r2SCAN, of the electrons alone, at long wavelengths run on M-yttrium orthoniobate finished: refraction index = 2.113, birefringence = 0.113